Crystal	Space group	Method	Result
CoNiGe	P63/mmc	DFT (r2SCAN)	unit cell volume (6 atoms) 69.78 Å³
Ba3Bi2Te2S4	R-3m	r2SCAN+rVV10	conventional cell volume (hexagonal axes, 33 atoms) 1066 Å³; volume per atom 32.29 Å³
RuRh	C2	DFT (r2SCAN)	cell volume V (12 atoms) 163.7 Å³; volume per atom 13.64 Å³
Co3InN	Pm-3m	DFT (r2SCAN)	conventional cell volume (5 atoms) 55.80 Å³; volume per atom 11.16 Å³